| Crystal | Symmetry | System | Theory | Remark | Result |
|---|---|---|---|---|---|
| ZrMo2O8 | P-3m1 | +1% uniaxial strain along [11-20] | r2SCAN+rVV10 | doubtful: the cells may differ in a second way, such as a distortion that only some of them made, so their differences needn't come from the stated change | harmonic average of the effective mass of holes over crystal directions 2.982 mₑ |
| monoclinic ordered Ca2SnSe0.5S3.5 | Pm | - | GGA-PBEsol | - | harmonic average of the effective mass of holes over crystal directions 1.000 mₑ; arithmetic mean of the Voigt and Reuss shear moduli 31.05 GPa; E_Hill 79.04 GPa; Γ-point frequency of the computational cell's topmost phonon branch 319.7 cm^-1; excess enthalpy over a mechanical mixture of Pbam Ca2SnS4 and Pbam Ca2SnSe4 -3.755 meV atom⁻¹; Voigt-Reuss-Hill Poisson ratio ν_VRH 0.273 |
| monoclinic In4BiSb3S12 | Pm | - | GGA-PBEsol | - | harmonic average of the effective mass of holes over crystal directions 0.692 mₑ; arithmetic mean of the Voigt and Reuss shear moduli 17.49 GPa; E_Hill 45.24 GPa; Γ-point frequency of the computational cell's topmost phonon branch 311.4 cm^-1; excess enthalpy over a mechanical mixture of Pnma InSbS3 and Pnma InBiS3 1.050 meV atom⁻¹; Voigt-Reuss-Hill Poisson ratio ν_VRH 0.293 |
| monoclinic K2AcBiTe4 | P2/m | - | r2SCAN-L | - | harmonic average of the effective mass of holes over crystal directions 0.660 mₑ |
| Be3CdHg3S7 | R3m | +1% uniaxial strain along [0001] | r²SCAN | - | harmonic average of the effective mass of holes over crystal directions 0.346 mₑ; E(ε) − E(0) 0.813 meV atom⁻¹; uniaxial stress (+ tensile, − compressive) 1.293 GPa |
| alpha-AgGaO2 | R-3m | +0.75% biaxial strain in the (0001) plane | GLLB-SC | doubtful | harmonic average of the effective mass of holes over crystal directions 1.038 mₑ |
| HfGe2Si3N8 | Cc | - | LAK | doubtful | harmonic average of the effective mass of holes over crystal directions 1.912 mₑ |
| orthorhombic Cs3AgH4 | Imm2 | - | HSE | doubtful | harmonic average of the effective mass of holes over crystal directions 1.299 mₑ |
| monoclinic ordered Na0.75Li0.25Cl0.5I0.5 | C2 | - | DFT-LDA | doubtful | harmonic average of the effective mass of holes over crystal directions 4.895 mₑ |
| monoclinic C8H4N2S2 | P21/c | 6 GPa | r2SCAN+D4 | - | harmonic average of the effective mass of holes over crystal directions 1.620 mₑ |
| monoclinic Ca2YLu3O8 | Cm | - | GGA-PBEsol | - | harmonic average of the effective mass of holes over crystal directions 1.356 mₑ; excess enthalpy over a mechanical mixture of Cmcm CaLu2O4 and Cmcm CaY2O4 0.872 meV atom⁻¹ |
| Sr4Li3AgAs4 | Imm2 | - | r²SCAN | - | harmonic average of the effective mass of holes over crystal directions 0.266 mₑ; arithmetic mean of the Voigt and Reuss shear moduli 35.79 GPa; E_Hill 85.26 GPa; Γ-point frequency of the computational cell's topmost phonon branch 412.7 cm^-1; Voigt-Reuss-Hill Poisson ratio ν_VRH 0.191; longitudinal sound speed in the polycrystalline material 4.573 km s⁻¹ |